Computed values

Rb2SrSnIBr5 in Pmmm; PBEsol; volume of the conventional unit cell (10 atoms) 412.7 Å³
ScCdInO$_{4}$ in #160; AM05; volume of the conventional unit cell (hexagonal axes, 21 atoms) 291.3 Å³
SnCuPF in #123; PBE+D3(BJ); volume of the conventional unit cell (4 atoms) 69.44 Å³
LiScRhPt in #216; r2SCAN; volume of the conventional unit cell (16 atoms) 238.7 Å³
Tl$_{3}$TaO$_{4}$ in #44; r2SCAN+rVV10; volume of the conventional unit cell 328.0 Å³; number of atoms in the cell 16
HfZrVTe$_{6}$ in #8; rVV10; volume of the conventional unit cell (18 atoms) 537.8 Å³
LaAgO in P4/nmm; PBEsol; volume of the conventional unit cell (Z = 2) 123.1 Å³
KRu$_{4}$P$_{4}$ in #65; r2SCAN+rVV10; volume of the conventional unit cell 387.4 Å³; number of atoms in the cell 18
NaLi3V4O12 in C2; r2SCAN; volume of the conventional unit cell (40 atoms) 494.4 Å³
Rb3Y2(AsO4)3 in Ia-3d; r2SCAN; volume of the conventional unit cell (160 atoms) 2474 Å³
Rb$_{2}$AgAuC$_{4}$ in #139; r2SCAN; volume of the conventional unit cell (16 atoms) 423.4 Å³
Si$_{3}$Ge$_{5}$ in #1; GFN1-xTB (tight binding); volume of the conventional unit cell (8 atoms) 172.7 Å³
WZ indium(III) phosphide; PBEsol+D3(BJ); volume of the conventional unit cell 100.6 Å³; number of formula units Z 2
chalcopyrite beryllium silicon nitride; PET-MAD-S 1.6 (machine-learned potential); volume of the conventional unit cell (16 atoms) 132.7 Å³; volume per atom 8.293 Å³
Lu$_{2}$PdCu in #26; PBEsol; volume of the conventional unit cell (Z = 2) 158.7 Å³; volume per atom 19.83 Å³
Be$_{2}$SnSiAs$_{4}$ in #82; r2SCAN; volume of the conventional unit cell 329.4 Å³; number of formula units Z 2; volume per atom 20.59 Å³